At the r2SCAN meta-GGA level, LAO (LaAlO₃) [Imma, orthorhombic] (at 300 kelvin) shows a median free path (heat carriers) of 4.4 nm, a median speed (heat carriers) of 3.7 km/s and a median lifetime (heat carriers) of 1.1 ps.